DFT results

DFT-r2SCAN run on Y4Pd2Zn (R-3m) finished: plasma energy = 3.35 eV, root mean square (RMS) electron velocity on the Fermi surface = 4.17 ×10⁵ m/s, ρ0λ product = 19.1 ×10⁻¹⁶ Ω m², plasma frequency along the direction where it is lowest = 3.29 eV, largest principal value of ωp = 3.47 eV, product of bulk resistivity and mean free path (ρ0λ) along the optimal axis = 18.1 ×10⁻¹⁶ Ω m²
DFT-r2SCAN run on LaPtGe (P-6m2) finished: plasma energy = 3.63 eV, root mean square (RMS) electron velocity on the Fermi surface = 4.29 ×10⁵ m/s, ρ0λ product = 19.1 ×10⁻¹⁶ Ω m², plasma frequency along the direction where it is lowest = 1.40 eV, largest principal value of ωp = 4.33 eV, product of bulk resistivity and mean free path (ρ0λ) along the optimal axis = 13.7 ×10⁻¹⁶ Ω m²
DFT-r2SCAN run on Ca3Zn4Ga2 (C2/m) finished: plasma energy = 4.37 eV, root mean square (RMS) electron velocity on the Fermi surface = 6.22 ×10⁵ m/s, ρ0λ product = 17.6 ×10⁻¹⁶ Ω m², plasma frequency along the direction where it is lowest = 3.55 eV, largest principal value of ωp = 5.02 eV, product of bulk resistivity and mean free path (ρ0λ) along the optimal axis = 14.5 ×10⁻¹⁶ Ω m²
DFT-r2SCAN run on Ag5AuZn6 (Cmmm) finished: plasma energy = 8.55 eV, root mean square (RMS) electron velocity on the Fermi surface = 13.6 ×10⁵ m/s, ρ0λ product = 9.44 ×10⁻¹⁶ Ω m², plasma frequency along the direction where it is lowest = 8.30 eV, largest principal value of ωp = 8.76 eV, product of bulk resistivity and mean free path (ρ0λ) along the optimal axis = 9.07 ×10⁻¹⁶ Ω m²
DFT-r2SCAN run on CaAg4Al8Si (P4mm) finished: plasma energy = 4.76 eV, root mean square (RMS) electron velocity on the Fermi surface = 7.67 ×10⁵ m/s, ρ0λ product = 17.9 ×10⁻¹⁶ Ω m², plasma frequency along the direction where it is lowest = 2.84 eV, largest principal value of ωp = 5.48 eV, product of bulk resistivity and mean free path (ρ0λ) along the optimal axis = 14.1 ×10⁻¹⁶ Ω m²
DFT-r2SCAN run on La2PdAg2 (Amm2) finished: plasma energy = 3.44 eV, root mean square (RMS) electron velocity on the Fermi surface = 4.47 ×10⁵ m/s, ρ0λ product = 19.6 ×10⁻¹⁶ Ω m², plasma frequency along the direction where it is lowest = 2.91 eV, largest principal value of ωp = 3.83 eV, product of bulk resistivity and mean free path (ρ0λ) along the optimal axis = 15.9 ×10⁻¹⁶ Ω m²
DFT-r2SCAN run on NiIrGa2 (P4/mmm) finished: plasma energy = 5.28 eV, root mean square (RMS) electron velocity on the Fermi surface = 6.53 ×10⁵ m/s, ρ0λ product = 11.8 ×10⁻¹⁶ Ω m², plasma frequency along the direction where it is lowest = 5.08 eV, largest principal value of ωp = 5.67 eV, product of bulk resistivity and mean free path (ρ0λ) along the optimal axis = 10.1 ×10⁻¹⁶ Ω m²
DFT-r2SCAN run on Sr6RhAg (P-31c) finished: plasma energy = 1.65 eV, root mean square (RMS) electron velocity on the Fermi surface = 2.48 ×10⁵ m/s, ρ0λ product = 49.6 ×10⁻¹⁶ Ω m², plasma frequency along the direction where it is lowest = 1.51 eV, largest principal value of ωp = 1.91 eV, product of bulk resistivity and mean free path (ρ0λ) along the optimal axis = 38.3 ×10⁻¹⁶ Ω m²
DFT-r2SCAN run on Mg3Pd2Al (Fd-3m) finished: plasma energy = 4.98 eV, root mean square (RMS) electron velocity on the Fermi surface = 7.26 ×10⁵ m/s, ρ0λ product = 15.5 ×10⁻¹⁶ Ω m²
DFT-r2SCAN run on Ca2Pt4AuGa3 (P-4m2) finished: plasma energy = 4.41 eV, root mean square (RMS) electron velocity on the Fermi surface = 6.41 ×10⁵ m/s, ρ0λ product = 16.7 ×10⁻¹⁶ Ω m², plasma frequency along the direction where it is lowest = 4.23 eV, largest principal value of ωp = 4.75 eV, product of bulk resistivity and mean free path (ρ0λ) along the optimal axis = 14.6 ×10⁻¹⁶ Ω m²
r2SCAN+rVV10 run on La4ScTe5 (I4/mmm) finished: plasma energy = 3.78 eV, root mean square (RMS) electron velocity on the Fermi surface = 4.86 ×10⁵ m/s, ρ0λ product = 17.8 ×10⁻¹⁶ Ω m², plasma frequency along the direction where it is lowest = 3.07 eV, largest principal value of ωp = 4.09 eV, product of bulk resistivity and mean free path (ρ0λ) along the optimal axis = 15.5 ×10⁻¹⁶ Ω m²
DFT-r2SCAN run on Cu3Ge (Pm-3m) finished: plasma energy = 8.53 eV, root mean square (RMS) electron velocity on the Fermi surface = 10.8 ×10⁵ m/s, ρ0λ product = 7.37 ×10⁻¹⁶ Ω m²
r2SCAN+U run on PuBrF (P4/nmm) finished: plasma energy = 0.59 eV, root mean square (RMS) electron velocity on the Fermi surface = 1.55 ×10⁵ m/s, ρ0λ product = 442 ×10⁻¹⁶ Ω m², plasma frequency along the direction where it is lowest = 0.04 eV, largest principal value of ωp = 0.72 eV, product of bulk resistivity and mean free path (ρ0λ) along the optimal axis = 296 ×10⁻¹⁶ Ω m²
DFT-r2SCAN run on PdPt3 (I4/mmm) finished: plasma energy = 6.85 eV, root mean square (RMS) electron velocity on the Fermi surface = 4.40 ×10⁵ m/s, ρ0λ product = 5.57 ×10⁻¹⁶ Ω m², plasma frequency along the direction where it is lowest = 6.35 eV, largest principal value of ωp = 7.09 eV, product of bulk resistivity and mean free path (ρ0λ) along the optimal axis = 5.36 ×10⁻¹⁶ Ω m²
DFT-r2SCAN run on Sr5CaMg6 (Immm) finished: plasma energy = 4.05 eV, root mean square (RMS) electron velocity on the Fermi surface = 5.15 ×10⁵ m/s, ρ0λ product = 16.7 ×10⁻¹⁶ Ω m², plasma frequency along the direction where it is lowest = 3.76 eV, largest principal value of ωp = 4.31 eV, product of bulk resistivity and mean free path (ρ0λ) along the optimal axis = 14.9 ×10⁻¹⁶ Ω m²
r2SCAN+U run on KPbPu2Cl8 (P2/m) finished: plasma energy = 0.40 eV, root mean square (RMS) electron velocity on the Fermi surface = 0.75 ×10⁵ m/s, ρ0λ product = 251 ×10⁻¹⁶ Ω m², plasma frequency along the direction where it is lowest = 0.05 eV, largest principal value of ωp = 0.67 eV, product of bulk resistivity and mean free path (ρ0λ) along the optimal axis = 88.8 ×10⁻¹⁶ Ω m²
DFT-r2SCAN run on LaSc5Zn4 (P4/mmm) finished: plasma energy = 3.52 eV, root mean square (RMS) electron velocity on the Fermi surface = 3.30 ×10⁵ m/s, ρ0λ product = 14.6 ×10⁻¹⁶ Ω m², plasma frequency along the direction where it is lowest = 1.98 eV, largest principal value of ωp = 4.07 eV, product of bulk resistivity and mean free path (ρ0λ) along the optimal axis = 11.3 ×10⁻¹⁶ Ω m²
DFT-r2SCAN run on Na4CeIn3S8 (R-3m) finished: plasma energy = 0.57 eV, root mean square (RMS) electron velocity on the Fermi surface = 1.48 ×10⁵ m/s, ρ0λ product = 426 ×10⁻¹⁶ Ω m², plasma frequency along the direction where it is lowest = 0.42 eV, largest principal value of ωp = 0.63 eV, product of bulk resistivity and mean free path (ρ0λ) along the optimal axis = 358 ×10⁻¹⁶ Ω m²
DFT-r2SCAN run on Sc2MgRu (P4/mmm) finished: plasma energy = 3.50 eV, root mean square (RMS) electron velocity on the Fermi surface = 4.92 ×10⁵ m/s, ρ0λ product = 20.4 ×10⁻¹⁶ Ω m², plasma frequency along the direction where it is lowest = 2.89 eV, largest principal value of ωp = 4.49 eV, product of bulk resistivity and mean free path (ρ0λ) along the optimal axis = 13.0 ×10⁻¹⁶ Ω m²
DFT-r2SCAN run on Sr2ZnSi (Amm2) finished: plasma energy = 1.95 eV, root mean square (RMS) electron velocity on the Fermi surface = 3.48 ×10⁵ m/s, ρ0λ product = 46.1 ×10⁻¹⁶ Ω m², plasma frequency along the direction where it is lowest = 1.89 eV, largest principal value of ωp = 2.03 eV, product of bulk resistivity and mean free path (ρ0λ) along the optimal axis = 42.3 ×10⁻¹⁶ Ω m²
DFT-r2SCAN run on Ca4YZn5 (P4/mmm) finished: plasma energy = 4.91 eV, root mean square (RMS) electron velocity on the Fermi surface = 6.01 ×10⁵ m/s, ρ0λ product = 13.0 ×10⁻¹⁶ Ω m², plasma frequency along the direction where it is lowest = 4.54 eV, largest principal value of ωp = 5.09 eV, product of bulk resistivity and mean free path (ρ0λ) along the optimal axis = 12.0 ×10⁻¹⁶ Ω m²
DFT-r2SCAN run on Y2Cu2Se (R-3m) finished: plasma energy = 3.83 eV, root mean square (RMS) electron velocity on the Fermi surface = 4.77 ×10⁵ m/s, ρ0λ product = 16.9 ×10⁻¹⁶ Ω m², plasma frequency along the direction where it is lowest = 2.78 eV, largest principal value of ωp = 4.25 eV, product of bulk resistivity and mean free path (ρ0λ) along the optimal axis = 13.7 ×10⁻¹⁶ Ω m²
DFT-r2SCAN run on Sc2PtAuGe2 (P3m1) finished: plasma energy = 3.77 eV, root mean square (RMS) electron velocity on the Fermi surface = 5.88 ×10⁵ m/s, ρ0λ product = 21.2 ×10⁻¹⁶ Ω m², plasma frequency along the direction where it is lowest = 3.36 eV, largest principal value of ωp = 3.97 eV, product of bulk resistivity and mean free path (ρ0λ) along the optimal axis = 19.3 ×10⁻¹⁶ Ω m²
DFT-r2SCAN run on SrAu4Ga4 (P42/nmc) finished: plasma energy = 4.93 eV, root mean square (RMS) electron velocity on the Fermi surface = 7.28 ×10⁵ m/s, ρ0λ product = 15.6 ×10⁻¹⁶ Ω m², plasma frequency along the direction where it is lowest = 4.08 eV, largest principal value of ωp = 5.30 eV, product of bulk resistivity and mean free path (ρ0λ) along the optimal axis = 13.5 ×10⁻¹⁶ Ω m²